First-principles data

r2SCAN+rVV10 predicts that Cs₂Ni₃S₄ (P6₃/mmc, hexagonal) has an elastic constant (C11) of 71.2 GPa, an elastic constant (C12) of 37.2 GPa, an elastic constant (C13) of 14.5 GPa, an elastic constant (C33) of 36.3 GPa and an elastic constant (C44) of 1.3 GPa. r²SCAN gives ZrAg2Zn (F-43m) an interband ε2 (3 eV) of 6.1 and an interband ε2 (5 eV) of 14. r²SCAN predicts that Y₂CuAl₃ (P6₃/mmc, hexagonal) has a field gradient Vzz (Al) of 1.47 ×10²¹ V/m², a field gradient's asymmetry (Al) of 0.08, a quadrupole coupling size (Al) of 5.20 MHz and a highest NQR line (Al) of 1.56 MHz. r2SCAN with HSE06 band edges gives interstitial Se in Zn8TeSe7 (F-43m) (in the growth that favours it most) a formation energy with Fermi level in mid gap of 2.71 eV. GAM predicts that ScPt3Al2 (P63/mmc) has a density of states within about 0.4 eV of the Fermi level of 0.349 states/eV per atom. MS-PBEl predicts that a (110) slab of cubic Rb₃Bi (Fm3̄m, cubic) (15.8-Å-thick slab) (remark: doubtful: it includes the strain energy of another functional's geometry) has a surface energy of 0.18 J/m2. r2SCAN+rVV10 predicts that La₃SnTe₂ (C2/c, monoclinic) has an elongation of the equilibrium shape of 1, a flatness of the equilibrium shape of 1.002, a mean surface energy of the equilibrium shape of 0.66 J/m² and a formation energy of a 5 nm particle of -1.395 eV per atom. r²SCAN gives TeO₃ (Pnma, orthorhombic) an energy above hull of 17 meV/atom, a cohesive energy of 3.61 eV/atom, a density of 6.18 g/cm³ and a formation energy with spin-orbit coupling of -0.896 eV/atom. In the lab, TeO3 (R-3c) shows a formation enthalpy of -0.902 eV/atom (298 K). In the lab, TeO3 (α) shows a density of 5.07 g/cm³. r²SCAN predicts that ScFe₄As₁₂ (Im3̄, cubic) has a largest spin moment within a sphere of 0.73 μB and a best other order less best altermagnet of -12 meV per magnetic atom. r2SCAN+U gives Na₂MgMnF₆ (P2₁/c, monoclinic) an energy above hull of 4 meV/atom and a density of 3.35 g/cm³. HSE06 predicts that β-HfNI has a computed least direct gap of 2.99 eV and a computed band gap with spin-orbit coupling of 1.32 eV. r2SCAN with HSE06 band edges predicts that lanthanum incorporated on the strontium sublattice in SrCa(CO₃)₂ (Pmc2₁, orthorhombic) (remark: further charges may be stable) has a transition level above valence band (+1/-1) of 5.25 eV and a transition level below conduction band (+1/-1) of 1.54 eV.